DFT results

[r²SCAN] tetragonal BaIn2Sn2 [I4/mmm, #139]: N(EF) = 0.44 per eV per atom
[r²SCAN] orthorhombic DyPt2Si [Pnma, #62]: N(EF) = 0.36 per eV per atom
[r²SCAN] orthorhombic AcMg2Pt [Cmcm, #63]: N(EF) = 0.47 per eV per atom
[r²SCAN] Y6AlS5 [C2/m]: N(EF) = 0.34 per eV per atom
[r²SCAN] orthorhombic Sc2TaRh3 [Cmmm, #65]: N(EF) = 0.74 per eV per atom
[r²SCAN] orthorhombic La3Co4P4 [Immm, #71]: N(EF) = 0.73 per eV per atom
[r²SCAN] Sc2BiSe [R-3m]: N(EF) = 0.52 per eV per atom
[r²SCAN] tetragonal Ta8Nb21 [I4/m, #87]: N(EF) = 1.35 per eV per atom
[r2SCAN+rVV10] hexagonal Gd5Bi3 [P63/mcm, #193]: N(EF) = 0.37 per eV per atom
[r²SCAN] trigonal Ca2RhIn6 [P-3m1, #164]: N(EF) = 0.52 per eV per atom
[r²SCAN] LaCu2Al2 [I4/mmm]: N(EF) = 0.56 per eV per atom
[r²SCAN] rhombohedral Rh4Ir2Pd [R-3m, #166]: N(EF) = 1.25 per eV per atom
[r²SCAN] LaRhP [I41md]: N(EF) = 0.49 per eV per atom
[r²SCAN] monoclinic CeRuSi2 [P21/m, #11]: N(EF) = 0.58 per eV per atom
[r²SCAN] tetragonal Sc5Ni2Au [I4/mcm, #140]: N(EF) = 0.91 per eV per atom
[r²SCAN] tetragonal SrPdGe3 [I4mm, #107]: N(EF) = 0.34 per eV per atom
[r²SCAN] cubic ZrCuAgIn [F-43m, #216]: N(EF) = 0.34 per eV per atom
[r²SCAN] Zr4MnBi2 [I4/mcm]: N(EF) = 0.41 per eV per atom
[r²SCAN] YSc6Se8 [Fm-3m]: N(EF) = 0.45 per eV per atom
[r²SCAN] tetragonal Sc5Co2PdIn2 [P4/mbm, #127]: N(EF) = 0.56 per eV per atom
[r2SCAN+U+rVV10] tetragonal Sr2MnO3Br [P4/nmm, #129]: N(EF) = 0.13 per eV per atom
[r²SCAN] orthorhombic Nb4Ge2C [Pbam, #55]: N(EF) = 0.44 per eV per atom
[r2SCAN+rVV10] tetragonal BiThTe [P4/nmm, #129]: N(EF) = 0.48 per eV per atom
[r²SCAN] Sc6FeCu5 [Immm]: N(EF) = 0.77 per eV per atom
[r²SCAN] cubic Ta3RhAl2C [Fd-3m, #227]: N(EF) = 0.31 per eV per atom
[r²SCAN] monoclinic Ba3Cu2Si4 [C2/m, #12]: N(EF) = 0.64 per eV per atom
[r²SCAN] YCu2Ga5 [Immm]: N(EF) = 0.24 per eV per atom
[r²SCAN] orthorhombic Sc4AuGeO [Cmcm, #63]: N(EF) = 0.53 per eV per atom
[r2SCAN+rVV10] Tc2O3Cl4 [C2/m]: N(EF) = 0.11 per eV per atom
[r²SCAN] tetragonal FeNi2Zn [I4/mmm, #139]: N(EF) = 0.29 per eV per atom
[r²SCAN] monoclinic ScNiZn4 [C2/m, #12]: N(EF) = 0.42 per eV per atom
[r²SCAN] trigonal MnCoAs2 [P-3m1, #164]: N(EF) = 0.32 per eV per atom